Simulation summary

| crystal | symmetry | theory | limiting solar efficiency of a film 30 nm thick [%] | theoretical height of the onset of absorption above the band gap [eV] | birefringence at 589 nm | refractive index at 589 nm |
|---|---|---|---|---|---|---|
| Cd₄BeS₅ | I-4, tetragonal | an independent-particle absorption spectrum (r2SCAN, shifted to G0W0's gap) | 1.18 | 0.02 | 0.009 | 2.36 |